First-principles data

crystal & symmetry & method & result \\
\hline
Rh5Ge2Si & Pbam & r2SCAN meta-GGA & cell volume V (Z = 2) 221.3 Å³; volume per atom 13.83 Å³ \\
C14 Laves phase ThMn2 & P63/mmc & DFT (PBEsol) & cell volume V (Z = 4) 194.9 Å³; volume per atom 16.24 Å³ \\
V2AlO4 & I41/amd & SevenNet-l3i5 (machine-learned potential) & cell volume V (Z = 4) 296.8 Å³ \\
CaBa3S4 & P4/mmm & SevenNet-l3i5 (machine-learned potential) & cell volume V 251.8 Å³; number of formula units Z 1 \\
Bi4PbTe7 & P-3m1 & rev-vdW-DF2 & cell volume V (12 atoms) 415.8 Å³ \\
Sc4NiPt3Cu4Sn4 & P-43m & DFT (PBEsol) & cell volume V (Z = 1) 261.2 Å³ \\
nickel monoboride (NiB) & Pnma & DFT (PBEsol) & cell volume V 62.92 Å³; number of formula units Z 4 \\
C14 Os2La & - & DFT (PBEsol) & cell volume V 224.2 Å³; number of formula units Z 4 \\
full-Heusler GaNbNi2 & - & DFT (PBE) & cell volume V (Z = 4) 214.7 Å³ \\
MoTa3Ge2C2 & P3m1 & r2SCAN meta-GGA & cell volume V 111.4 Å³; number of formula units Z 1 \\
calcium carbide (CaC2) & I4/mmm & DFT (PBE) & cell volume V (Z = 2) 96.44 Å³ \\
(XeF2)(IF5) & I4/m & r2SCAN+rVV10 & cell volume V (Z = 4) 593.3 Å³ \\
AlGaMn & P4_2/mmc & r2SCAN meta-GGA & cell volume V 97.74 Å³; number of atoms in the cell 6 \\
Zn5YCa4 & P4/mmm & r2SCAN meta-GGA & cell volume V 240.3 Å³; number of formula units Z 1 \\
MnAuCaSi2 & I-4m2 & N12 & cell volume V (10 atoms) 167.9 Å³ \\
Cu3TlS2 & P2_1/c & r2SCAN meta-GGA & cell volume V (24 atoms) 433.0 Å³ \\